First-principles data

ScRu2Si (Fm-3m) | DFT (r2SCAN) | magnetic moment: 0.0 μB per atom
monoclinic SRO (C2/m) | DFT (r2SCAN) | magnetic moment: 0.0 μB per atom; vs measured: SrRuO3 (perovskite): saturation moment per atom 0.32 μB (approximate, ground state)
monoclinic Al2Fe8Si (001) surface (C2/m), slab thickness = 5.3 Å | DFT (r2SCAN) | magnetic moment: 1.8 μB per atom
tetragonal Al2CuMn (P4/mmm) | DFT (r2SCAN) | magnetic moment: 0.7 μB per atom
trigonal MnNiSbO6 (P-31c) | r²SCAN+U | magnetic moment: 0.0 μB per atom
triclinic Al2Fe4Y3 (P-1) | DFT (r2SCAN) | magnetic moment: 0.0 μB per atom
triclinic Al4Si33C36 (P1) | r²SCANh | magnetic moment: 0.0 μB per atom
Fe2NiRuP2 (Pmc21) | DFT (r2SCAN) | magnetic moment: 0.6 μB per atom
tetragonal Os2NpSi2 (I4/mmm) | DFT-PBEsol | magnetic moment: 0.6 μB per atom
tetragonal TiErSi (P4/nmm) | DFT (r2SCAN) (remark: doubtful: the run may have ended in a false, metastable or unconverged electronic or spin state) | magnetic moment: 1.2 μB per atom
monoclinic EuRbAsS3 (P21/c) | r²SCAN+rVV10 | magnetic moment: 1.2 μB per atom
orthorhombic V7PaIn24O56 (Fmm2) | DFT (r2SCAN) | magnetic moment: 0.0 μB per atom
AlF (P4/mmm) | DFT (r2SCAN) | magnetic moment: 0.0 μB per atom
monoclinic ScAgRbCl6 (C2) | r²SCAN+rVV10 | magnetic moment: 0.1 μB per atom
tetragonal NpLaLi2F8 (I-4) | r²SCAN+U | magnetic moment: 0.3 μB per atom
hexagonal CoYP (P-6m2) | DFT (r2SCAN) | magnetic moment: 0.0 μB per atom